DFT (r2SCAN) predicts that ordered HfNiCuIn0.5Al0.5 (#115) has an unscreened Drude plasma frequency ħω_p of 3.68 eV, a minimum unscreened ħω_p over polarizations of 3.53 eV, a lowest plasmon excitation energy of 14.15 eV, a −ε1/ε2 at 633 nm of 0.01, a solar absorptance of an opaque sample of 48 % and a visible light transmission (VLT) through a 10 nm film of 37 %.